DFT results

Formula, Space group, Theory, Remark, Result
BeNaP, P6̄m2, MS2, -, cell volume V 51.68 Å³; number of atoms in the cell 3
Ge₄RuP₄, P1, DFT-r2SCAN, -, cell volume V (Z = 1) 163.3 Å³; volume per atom 18.15 Å³
YbTm₂S₄, Pnma, DFT-r2SCAN, -, cell volume V (28 atoms) 628.0 Å³
PbGeSn₂S₃Se, Pm, PET-OMAD-S (machine-learned potential), -, cell volume V (Z = 1) 194.3 Å³
In₃Au₄AgBa₂, P4̄m2, DFT-r2SCAN, -, cell volume V (10 atoms) 260.8 Å³
NiPrGe₃, Cmmm, DFT-r2SCAN, -, cell volume V (Z = 4) 378.6 Å³
SbSCl₉, C2/m, r²SCAN+rVV10, -, cell volume V 1251 Å³; number of formula units Z 4; volume per atom 28.44 Å³
α-PbCl₂, -, DFT-r2SCAN, -, cell volume V (Z = 4) 325.6 Å³; volume per atom 27.13 Å³
chalcopyrite BeSiAs₂, I4̄2d, B3LYP, -, cell volume V 312.2 Å³; number of atoms in the cell 16
Ga₁₂Hf, Fm3̄m, PET-OMAD-S (machine-learned potential), -, cell volume V (52 atoms) 1150 Å³
ordered MoSSe₀.₇₅Te₀.₂₅, Pm, r²SCAN+rVV10, -, cell volume V 240.6 Å³; number of atoms in the cell 12; volume per atom 20.05 Å³
InY₂MgO, P4/mmm, MACE-MPA-0 (machine-learned potential), -, cell volume V (Z = 1) 114.2 Å³
Ba4SbAs, Cmcm, DFT-PBEsol, -, cell volume V (24 atoms) 922.8 Å³
ordered Sn₀.₁Si₀.₉, Imm2, GFN1-xTB (tight binding), -, cell volume V 454.9 Å³; number of atoms in the cell 20; volume per atom 22.74 Å³
Mg2ZnSTe2, Imm2, PBEsol+D3(BJ), -, cell volume V (Z = 2) 321.7 Å³; volume per atom 26.80 Å³
Ga2NCl, Pmn21, DFT (LDA), -, cell volume V (Z = 2) 134.3 Å³
ScY₄N₄, I4/m, DFT-r2SCAN, -, cell volume V (Z = 2) 285.1 Å³
Sn₃Ca₄As₅, Cm, DFT-r2SCAN, -, cell volume V (Z = 2) 601.5 Å³
AuPt₂, P3̄m1, DFT-HSE06, -, cell volume V (Z = 1) 47.56 Å³
CuMgCl₃, R3̄, DFT-r2SCAN, doubtful: it relaxed to a cell whose proportions differ from the given one's by over 8%, cell volume V (hexagonal axes) 633.9 Å³; number of atoms in the cell 30
ordered Hf₀.₅Zr₀.₂₅Ti₀.₂₅Si, Pm, DFT-PBEsol, -, cell volume V 130.6 Å³; number of atoms in the cell 8; volume per atom 16.33 Å³
Ru₂NbTi₃, P4/mmm, r²SCAN-L, -, cell volume V 93.23 Å³; number of formula units Z 1
Ni₂CoFe₃, Pmmm, DFT-PBE, -, cell volume V (Z = 1) 67.98 Å³; volume per atom 11.33 Å³
Sc₃B₄, Immm, DFT-r2SCAN, -, cell volume V 167.4 Å³; number of formula units Z 2